With r2SCAN+rVV10, we obtain for Ag3Cl8Np [R-3m] a ΔHf of -1.27 eV/atom.

With r2SCAN+rVV10, we obtain for La8P3S4Se [R-3m] a ΔHf of -2.25 eV/atom.

Calculations on SSb4Te2 [R-3m] with DFT (r2SCAN) yield a ΔHf of -0.12 eV/atom.

Calculations on orthorhombic perovskite NdO3Sc with DFT (r2SCAN) yield a ΔHf of -3.79 eV/atom.

Calculations on AgSn2 [I4/mcm] with r2SCAN+SOC yield a ΔHf of 0.15 eV/atom.

With hybrid DFT (HSE06), we obtain for Au2Nb [I4/mmm] (remark: doubtful: it includes the strain energy of another functional's geometry) a ΔHf of 0.00 eV/atom.

With DFT (r2SCAN), we obtain for BiCu2Mg2Sb [P-4m2] a ΔHf of -0.24 eV/atom.

With DFT (r2SCAN), we obtain for B2Ni3Rh2 [C2/m] a ΔHf of -0.24 eV/atom.

With DFT (r2SCAN), we obtain for wurtzite MgSe [P63mc] a ΔHf of -1.48 eV/atom. Experiment gives MgSe (rocksalt, Fm-3m) a formation enthalpy of -272.3 kJ/mol (298 K).

Calculations on HgNa4Sb2 [R-3m] with WC (remark: doubtful: it includes the strain energy of another functional's geometry) yield a ΔHf of -0.35 eV/atom.

With DFT (r2SCAN), we obtain for Mg2O5Sc2 [P-1] a ΔHf of -3.38 eV/atom.

With DFT (PBEsol), we obtain for SrLiSbTe3 [P21/m] a ΔHf of -0.82 eV/atom.

Calculations on NiSO4 [Cmcm] with BEEF-vdW, with its ensemble's spread yield a ΔHf of -1.10 eV/atom. As measured, it has a formation enthalpy of -213.6 kcal/mol (298 K, dissociation pressure).

Calculations on V2In2N [R-3m] with MACE-MPA-0 (machine-learned potential) yield a ΔHf of -0.43 eV/atom.

Calculations on Br5GeKPb [C2/c] with r2SCAN+rVV10 yield a ΔHf of -1.06 eV/atom.

With DFT (r2SCAN), we obtain for Y3RhPd2Sn3 [P-62m] a ΔHf of -1.00 eV/atom.